Ag2MgSe4Ti (space group I-4) by GW (G0W0@r2SCAN) → calculated band gap 2.29 eV
inverse spinel MgGa2O4 (space group Imma), electrons by HSE06 with spin–orbit coupling → maximum PF/τ at 300 K 2.2 ×10¹⁰ W/(m K² s), maximum PF/τ at 600 K 6.2 ×10¹⁰ W/(m K² s), maximum PF/τ at 900 K 11 ×10¹⁰ W/(m K² s)
Co2YZr (space group P4/mmm) by MACE-MPA-0 (machine-learned potential) (remark: without LO-TO splitting) → highest optical phonon frequency at Γ 183 cm^-1
Mn8ScTi3 (space group Cm) by r2SCAN → crystal density 5.89 g/cm^3, atomisation energy per atom 3.78 eV atom⁻¹, total density of states (TDOS) at E_F 0.66 per eV per atom
Hf2Ta3WC6 (space group P-3m1) by SevenNet-l3i5 (machine-learned potential) (remark: without LO-TO splitting) → highest optical phonon frequency at Γ 675 cm^-1
Co2PtSe4 (space group Fd-3m) by HSE06 → calculated band gap 0.00 eV
Cs2KNaSe2 (space group Ibam) by r2SCAN+rVV10 → mean atoms-in-molecules (AIM) basin volume for Cs 41.5 Å3, mean atoms-in-molecules (AIM) basin volume for K 21.2 Å3, mean atoms-in-molecules (AIM) basin volume for Na 10.5 Å3, mean atoms-in-molecules (AIM) basin volume for Se 49.4 Å3
discandium carbide (space group P-3m1) by r2SCAN+rVV10 → formation enthalpy -0.56 eV atom⁻¹
Rb2WCl2F4 (space group C2/m) by r2SCAN+U → mean W spin moment together with the spin it induces in its surroundings 2 μB
H2Ni16O17 (space group P-3m1) by r2SCAN+U+rVV10 → net magnetization 0.00 μ_B/atom
BaN2OU (space group P4/mmm) by HSE06 → calculated smallest valence-to-conduction band separation at the same k-point 1.44 eV, bandgap calculated with spin–orbit coupling (SOC) 1.13 eV, calculated direct gap E_g,dir with spin-orbit coupling included 1.13 eV
CaCrMg14O16 (space group Pmmm) by r2SCAN+U → occupation n_3d per Cr atom 4.5, occupied Cr 3d band center relative to the valence band maximum -3.03 eV, occupation n_2p per O atom 5.5, occupied O 2p band center relative to the valence band maximum -5.98 eV
AuCu (space group R-3m), (11-20) facet, d_slab = 12.7 Å by PBEsol+D3(BJ) (remark: doubtful: it includes the strain energy of another functional's geometry) → surface formation energy 2.16 J m-2
RbNaTl2I4 (space group P2/m) by r2SCAN+rVV10 → electron m* at 5° relative to the a axis 0.35 m_e, electron mass parallel to the b-axis 0.40 m_e, electron effective mass in a direction tilted 5 degrees from the perpendicular to the ab plane 0.80 m_e
MnPt6Zn5 (space group Immm) by HSE12 (remark: not the ground state) → average volume per atom 14.4 Å³ per atom
AsHg3In3P2Se3 (space group Cm) by PET-OMat-S (machine-learned potential) → formation enthalpy -0.23 eV atom⁻¹
Al2Br8In (space group C2/m) by r2SCAN+rVV10 → electron effective mass 5.40 m_e
Ca2PbSnTe4 (space group P4/mmm) by r2SCAN+rVV10 → electron effective mass 0.17 m_e
Ni5Pd (space group P-6m2), (11-20) facet, d_slab = 5.1 Å by N12 → DOS near E_F (about ±0.2 eV) 1.839 states/eV per atom, near-E_F spin polarization -80.60 %, largest local magnetic moment (spin contribution) 0.745 μB
beta-copper pyrovanadate (space group C2/c) by r2SCAN → valence-band hole effective mass at an angle of 7° to the reciprocal axis a* 8.9 m_e, hole mass along the b-axis 14 m_e, m_h* (7° from c) 15 m_e
LiPb2PdO6 (space group P21/c) by r2SCAN → minimum palladium–oxygen bond distance d_min 1.98 Å, minimum lithium–oxygen bond distance d_min 2.06 Å, minimum lead–oxygen bond distance d_min 2.23 Å
KRb2S4V (space group Pmmn) by r2SCAN+rVV10 → splitting of the top two valence bands 0.00 eV
FrLaS2 (space group P63/mmc) by r2SCAN+rVV10 → E_above_hull 0.0 meV/atom, crystal density 5.36 g/cm^3, formation energy per atom including spin-orbit coupling -2.155 eV atom⁻¹
Cs2CrCl5·4H2O (space group C2/c) by r2SCAN+U shifted to the HSE06 gap → direct absorption onset at α = 1 μm⁻¹ 5.11 eV, calculated excess of the optical onset over the energy gap 0.44 eV, direct optical absorption coefficient α at λ = 589 nm 0.00 per μm, ideal PCE at 0.5 μm absorber thickness (direct transitions only) 0.0 %